DFT results

compound & symmetry & theory & remark & ΔHf [eV per atom] \\
\hline
Hf2CAs & P63/mmc & HSE06 & - & -1.11 \\
ScIn2AlN4 & R-3m & BLYP & doubtful: it includes the strain energy of another functional's geometry & -0.61 \\
CaYCu4 & Immm & r2SCAN & - & -0.14 \\
Ag2Zn3Ga & P-1 & r2SCAN & - & 0.00 \\
Ba3PbTa2O9 & P-3m1 & MACE-MPA-0 (machine-learned potential) & - & -2.85 \\
Na3CoGa3O8 & R-3m & r2SCAN+U & - & -1.90 \\
La12Co5Pt & C2/m & r2SCAN+rVV10 & - & -0.06 \\
La6Pd2Al & Immm & r2SCAN & - & -0.47 \\
ZrV3 & Fm-3m & r2SCAN+SOC & - & 0.22 \\
ZnMnSi4O10 & P4/ncc & r2SCAN+U & - & -2.76 \\
Rb3Ag2F6 & C2/c & r2SCAN & - & -2.19 \\
Zr4Ag3Pd5Sn4 & P-43m & r2SCAN & - & -0.51 \\
GaW4S8 & F-43m & r2SCAN & - & -0.78 \\
HfZrFe4 & P-3m1 & r2SCAN & - & -0.22 \\
CaMgSbCl & R-3m & r2SCAN+D3(BJ) & - & -1.59 \\
Sc4GaSbO & Cmcm & r2SCAN & - & -1.45 \\